Calculated properties

Q: What does PBEsol+DMFT at 600 K, paramagnetic give for Ca2FeO3Br (P4/nmm)?
A: The largest instantaneous local magnetic moment along one axis from DMFT is 4.65 Bohr magnetons, the largest long-lived local moment of the paramagnet along a single axis from dynamical mean-field theory is 4.6 Bohr magnetons and the calculated energy gap of the paramagnetic state from dynamical mean-field theory is 2.5 eV.

Task: estimate the PBEsol+DMFT at 600 K, paramagnetic result for Li3Ni4SbO8 (C2/m).
Answer: largest instantaneous local magnetic moment along one axis from DMFT 1.92 Bohr magnetons, largest long-lived local moment of the paramagnet along a single axis from dynamical mean-field theory 1.9 Bohr magnetons and calculated energy gap of the paramagnetic state from dynamical mean-field theory 3.0 eV